First-principles data

With r²SCAN, we obtain for Pt2ScCa2 in C2/c (remark: metallic, and in good metals electrons carry most of the heat) a Pugh's ductility index (B/G) of 3.12, a vl of 3.62 km s⁻¹, a vt of 1.71 km s⁻¹, a Debye sound velocity vD of 1.93 km s⁻¹, a T_Debye of 199 K and a minimum lattice thermal conductivity κ_min of 0.47 W/m-K.